Simulation summary

Within HSE06 hybrid DFT, an Al2GeSe(110) slab (space group I-42d, No. 122) (top layer Al2GeSe, then Al2GeSe, from the bulk band edges) is found to have a surface ionization energy of 5.46 eV.
SrPdCl6 (space group R-3m) was studied in DFT (PBEsol), where its lowest optical phonon at the zone centre (negative if imaginary) equals -50.40 cm⁻¹.
Within r2SCAN + spin-orbit coupling, Pt5Ni (space group C2/m, No. 12) is found to have an orbital moments (spins along [0.57 0 1], Ni) of 0.000 μB.
ZnPd5Se (space group P4/mmm, No. 123) was studied in r2SCAN meta-GGA, where its density of states within about 0.2 eV of the Fermi level equals 0.271 states/eV per atom.
Within HSE06 hybrid DFT, FeCdI4 (space group I-4, No. 82) is found to have a theoretical least direct gap of 3.21 eV and a theoretical band gap with spin-orbit coupling of 2.91 eV.
Co_Si in Zn2SiO4-IV was studied in the study of a defect (r2SCAN, against HSE06's band edges), where its defect's formation energy in mid-gap, under the growth that favours it equals 2.05 eV.
NbTiMn2La3CaO12 (space group P1, No. 1) was studied in r2SCAN+U, where its volume equals 12.8 Å³/atom.
WMoSe2Te2 (space group P-6m2, No. 187) was studied in r2SCAN+rVV10, where its mean electron effective mass equals 0.44 m_e.
Within r2SCAN+U, Ga2CrVO6 (space group R3) (at 600 K) is found to have a median free path (heat carriers) of 15 nm, a median speed (heat carriers) of 4.0 km/s and a median lifetime (heat carriers) of 3.3 ps.
Within r2SCAN meta-GGA, MgRh3Ge7 (space group R-3c) is found to have an electrons per atom (filled shells, Rh 4d) of 8.4, a band centre from the Fermi level (filled shells, Rh 4d) of -3.06 eV, an electrons per atom (filled shells, Ge 4s) of 1.5, a band centre from the Fermi level (filled shells, Ge 4s) of -8.46 eV, an electrons per atom (filled shells, Ge 4p) of 2.6 and a band centre from the Fermi level (filled shells, Ge 4p) of -4.01 eV.
C10H8N2O4Zn (space group P-1) was studied in r2SCAN+rVV10, where its elastic constant (C45) equals -0.7 GPa, its elastic constant (C46) equals 0.9 GPa and its elastic constant (C56) equals -1.4 GPa.
Within r2SCAN meta-GGA, a Ga2PtPdLa(100) slab (space group P4/nmm, No. 129) is found to have a surface energy of 1.20 J/m2.